Computed values

Formula	Symmetry	Method	Remark	Result
SrTi3O4	Cmcm	r²SCAN+U	-	unit cell volume (Z = 4) 432.0 Å³
CsGaTeS	C2/m	r²SCAN	-	unit cell volume 598.1 Å³; number of atoms in the cell 16; volume per atom 37.38 Å³
MgZn<sub>2</sub>S<sub>2</sub>Se	Imm2	GGA-PBEsol	-	unit cell volume 256.2 Å³; number of atoms in the cell 12
Yb<sub>2</sub>NiIrO<sub>6</sub>	C2/m	r²SCAN+U	-	unit cell volume 227.8 Å³; number of atoms in the cell 20; volume per atom 11.39 Å³
NiCuAu6In	P1	r²SCAN	-	unit cell volume (Z = 1) 148.3 Å³
Li<sub>3</sub>MgNi<sub>4</sub>O<sub>8</sub>	P-1	r²SCAN	-	unit cell volume 136.3 Å³; number of formula units Z 1
La<sub>2</sub>MgGa<sub>3</sub>	Fmmm	r²SCAN	-	unit cell volume 1196 Å³; number of formula units Z 8; volume per atom 24.92 Å³
Mo3Pt2N	P4132	r²SCAN	-	unit cell volume 321.6 Å³; number of formula units Z 4
BaBi<sub>2</sub>Pb	P4/mmm	BLYP	-	unit cell volume 153.6 Å³; number of formula units Z 1
ZnHg<sub>2</sub>STe<sub>2</sub>	P3m1	Stillinger-Weber (force field)	-	unit cell volume 168.9 Å³; number of formula units Z 1
ScCdNi<sub>4</sub>	F-43m	GGA-PBEsol	-	unit cell volume (Z = 4) 311.5 Å³
Mo₂SSeTe₂	P3m1, no. 156	r²SCAN+rVV10	-	unit cell volume 133.8 Å³; number of formula units Z 1; volume per atom 22.30 Å³
TlScS<sub>2</sub>	P6<sub>3</sub>/mmc	r²SCAN	-	unit cell volume (8 atoms) 186.0 Å³
brucite Mg(OH)2	P-3m1	r²SCAN+rVV10	-	unit cell volume 39.25 Å³; number of atoms in the cell 5
CdAlCl<sub>4</sub>	P-1	r²SCAN	-	unit cell volume (12 atoms) 350.8 Å³
CSi<sub>7</sub>	Cm	GGA-PBEsol	-	unit cell volume (Z = 2) 274.6 Å³
LaZn2Al2	I4/mmm	HSE	-	unit cell volume 200.5 Å³; number of formula units Z 2
YTlTe<sub>2</sub>	R-3m	HSE	-	unit cell volume (hexagonal axes) 418.7 Å³; number of atoms in the cell 12
LiScRhPt	F-43m	GGA-PBEsol	-	unit cell volume (Z = 4) 233.7 Å³
Sr10Mn7Re8O44	P-3	r²SCAN+U	-	unit cell volume (Z = 1) 979.8 Å³; volume per atom 14.20 Å³
SnGeSiS<sub>6</sub>	P2<sub>1</sub>/c	r²SCAN+rVV10	-	unit cell volume (Z = 4) 841.3 Å³
Pb<sub>2</sub>SeTe	Pmm2	optPBE-vdW	-	unit cell volume 134.8 Å³; number of formula units Z 1
Nb<sub>2</sub>CuSi<sub>2</sub>	Immm	HISS	-	unit cell volume 143.1 Å³; number of formula units Z 2; volume per atom 14.31 Å³
Cs<sub>4</sub>ZnAsP	R3m	MACE-MPA-0+D3(BJ) (machine-learned potential)	-	unit cell volume (hexagonal axes, Z = 3) 890.0 Å³
Cu<sub>8</sub>O<sub>2</sub>SeS	F-43m	MACE-MPA-0 (machine-learned potential)	-	unit cell volume 824.1 Å³; number of formula units Z 4; volume per atom 17.17 Å³
NaGaPbO<sub>4</sub>	I-4	LDA	doubtful: it relaxed to a cell whose proportions differ from the given one's by over 8%	unit cell volume (14 atoms) 217.8 Å³
HgSnAsSb	I212121	PET-OMAD-S (machine-learned potential)	-	unit cell volume (Z = 4) 497.2 Å³; volume per atom 31.07 Å³
UPt<sub>4</sub>Cu	F-43m	GGA-PBEsol	-	unit cell volume 401.1 Å³; number of atoms in the cell 24
Hf<sub>2</sub>TiMnAl<sub>3</sub>	P6mm	r²SCAN+rVV10	doubtful	unit cell volume 119.9 Å³; number of atoms in the cell 7
ScPdB	F-43m	r²SCAN	-	unit cell volume 176.3 Å³; number of formula units Z 4; volume per atom 14.69 Å³
La2AuZnSi2	P-6m2	r²SCAN	-	unit cell volume 138.8 Å³; number of formula units Z 1
InAgO	Cmme	GGA-PBEsol	-	unit cell volume (12 atoms) 215.3 Å³; volume per atom 17.94 Å³